Calculated properties

r2SCAN meta-GGA gives TiCo5Ga2 [No. 139] a real part of the dielectric function at 633 nm of 6.7 and an imaginary part of the dielectric constant at a wavelength of 633 nm of 24.
r2SCAN meta-GGA gives MnAl2 [No. 63] a real part of the dielectric function at 633 nm of -1.9 and an imaginary part of the dielectric constant at a wavelength of 633 nm of 27.
r2SCAN meta-GGA predicts that SrLaPt2Zn2 [No. 164] has a real part of the dielectric function at 633 nm of -8.5 and an imaginary part of the dielectric constant at a wavelength of 633 nm of 13.
r2SCAN meta-GGA predicts that Mn2Fe7 [No. 164] has a real part of the dielectric function at 633 nm of -0.09 and an imaginary part of the dielectric constant at a wavelength of 633 nm of 14.
r2SCAN+rVV10 predicts that SrSnSb [No. 63] has a real part of the dielectric function at 633 nm of 8.9 and an imaginary part of the dielectric constant at a wavelength of 633 nm of 7.7.
r2SCAN meta-GGA predicts that ScSbSe [No. 129] has a real part of the dielectric function at 633 nm of 3.6 and an imaginary part of the dielectric constant at a wavelength of 633 nm of 11.
r2SCAN meta-GGA predicts that ZrRh3Ge2 [No. 194] has a real part of the dielectric function at 633 nm of 6.3 and an imaginary part of the dielectric constant at a wavelength of 633 nm of 15.
r2SCAN meta-GGA predicts that La3RhPdPtSn3 [No. 174] has a real part of the dielectric function at 633 nm of 3.2 and an imaginary part of the dielectric constant at a wavelength of 633 nm of 21.
r2SCAN meta-GGA predicts that Y2RhSb [No. 11] has a real part of the dielectric function at 633 nm of 3.5 and an imaginary part of the dielectric constant at a wavelength of 633 nm of 18.
r2SCAN meta-GGA gives TaOs3Be8 [No. 156] a real part of the dielectric function at 633 nm of 4.2 and an imaginary part of the dielectric constant at a wavelength of 633 nm of 26.
r2SCAN meta-GGA gives NiPd4 [No. 166] a real part of the dielectric function at 633 nm of -15 and an imaginary part of the dielectric constant at a wavelength of 633 nm of 20.
r2SCAN meta-GGA gives SrMgAgSi2 [No. 119] a real part of the dielectric function at 633 nm of 4.5 and an imaginary part of the dielectric constant at a wavelength of 633 nm of 14.
r2SCAN meta-GGA predicts that Pt2Cu5Au2 [No. 12] has a real part of the dielectric function at 633 nm of -8.5 and an imaginary part of the dielectric constant at a wavelength of 633 nm of 18.
r2SCAN meta-GGA gives Ag5Al4 [P-1] a real part of the dielectric function at 633 nm of -15 and an imaginary part of the dielectric constant at a wavelength of 633 nm of 31.
r2SCAN meta-GGA gives Pd4Cu3Ga [No. 139] a real part of the dielectric function at 633 nm of -9.3 and an imaginary part of the dielectric constant at a wavelength of 633 nm of 18.
r2SCAN meta-GGA gives Ca3Cu2Sn4 [No. 12] a real part of the dielectric function at 633 nm of 5.6 and an imaginary part of the dielectric constant at a wavelength of 633 nm of 19.
r2SCAN meta-GGA predicts that MnNi9Zn2 [No. 123] has a real part of the dielectric function at 633 nm of -11 and an imaginary part of the dielectric constant at a wavelength of 633 nm of 22.
r2SCAN meta-GGA predicts that TiNiB [Cmcm] has a real part of the dielectric function at 633 nm of 7.1 and an imaginary part of the dielectric constant at a wavelength of 633 nm of 24.
r2SCAN meta-GGA gives MgVRh [No. 129] a real part of the dielectric function at 633 nm of -7.6 and an imaginary part of the dielectric constant at a wavelength of 633 nm of 32.
r2SCAN meta-GGA predicts that HfTaPd6 [P63/mmc] has a real part of the dielectric function at 633 nm of 27 and an imaginary part of the dielectric constant at a wavelength of 633 nm of 32.
r2SCAN meta-GGA gives Ni2Cu7Zn3 [No. 139] a real part of the dielectric function at 633 nm of -13 and an imaginary part of the dielectric constant at a wavelength of 633 nm of 13.
r2SCAN meta-GGA predicts that Sr2NiAgAs4 [Amm2] has a real part of the dielectric function at 633 nm of -0.64 and an imaginary part of the dielectric constant at a wavelength of 633 nm of 8.7.
r2SCAN meta-GGA predicts that Y3Ir2PdIn2Sn [Amm2] has a real part of the dielectric function at 633 nm of 0.66 and an imaginary part of the dielectric constant at a wavelength of 633 nm of 16.
r2SCAN meta-GGA gives Cu7Se2S2 [No. 65] a real part of the dielectric function at 633 nm of 9.6 and an imaginary part of the dielectric constant at a wavelength of 633 nm of 2.9.
r2SCAN meta-GGA gives Ba5AuIn4 [No. 123] a real part of the dielectric function at 633 nm of -8.1 and an imaginary part of the dielectric constant at a wavelength of 633 nm of 14.
r2SCAN meta-GGA predicts that SrNiAuP [No. 129] has a real part of the dielectric function at 633 nm of -4.4 and an imaginary part of the dielectric constant at a wavelength of 633 nm of 8.3.
r2SCAN meta-GGA gives Ni5CuGa3 [No. 193] a real part of the dielectric function at 633 nm of -5.9 and an imaginary part of the dielectric constant at a wavelength of 633 nm of 11.
r2SCAN meta-GGA predicts that La2NiPt3Si4 [P-4m2] has a real part of the dielectric function at 633 nm of 0.36 and an imaginary part of the dielectric constant at a wavelength of 633 nm of 12.
r2SCAN meta-GGA predicts that Pt6Cu5Si [Cmmm] has a real part of the dielectric function at 633 nm of -4.6 and an imaginary part of the dielectric constant at a wavelength of 633 nm of 20.
r2SCAN+rVV10 gives TiTaF [No. 8] a real part of the dielectric function at 633 nm of 4.0 and an imaginary part of the dielectric constant at a wavelength of 633 nm of 15.
r2SCAN meta-GGA gives Y3Zn2In2 [No. 12] a real part of the dielectric function at 633 nm of -4.3 and an imaginary part of the dielectric constant at a wavelength of 633 nm of 10.
r2SCAN meta-GGA gives TaNi4Al3 [No. 166] an imaginary part of the dielectric constant at a wavelength of 633 nm of 16.